Simulation summary

Q: What does r²SCAN give for TiTmGe in P4/nmm, no. 129?
A: The Tm site magnetic moment without 4f moments is -0.13 μ_B and the Ti site magnetic moment without 4f moments is 0.71 μ_B.